Calculated properties

* Cr3Mg4Al4 in Cm: PBEsol+DMFT largest local d moment surviving at long times in the paramagnet 3.775 μ_B, largest instantaneous d-electron local moment 3.944 μ_B
* Al2GeTe in I-42d, temperature: 600 K: r2SCAN+rVV10 Λ_median of heat-carrying phonons 160 nm, median vg (heat carriers) 2.5 km/s, median relaxation time τ of the heat carriers 62 ps
* Zr2Se3 in C2/m: the RPA on a reaction (on r2SCAN's orbitals, with some energies from r2SCAN+rVV10) (remark: from its rivals) RPA average voltage vs. Li down to 0.05 V 0.90 V
* TiAl (101)/Cs2ZrCl6 (111) junction: r2SCAN+rVV10 (remark: this method failed a lab check: work of separation) work per unit area to separate the interface into two free surfaces 0.33 J/m²